Q: What does hybrid DFT (HSE06) give for GeSi3C3Sn (Cm)?
A: The unit cell volume (16 atoms) is 220.1 Å³.

Q: What does DFT (r2SCAN) give for wurtzite MgTe?
A: The unit cell volume is 135.3 Å³ and the number of atoms in the cell is 4.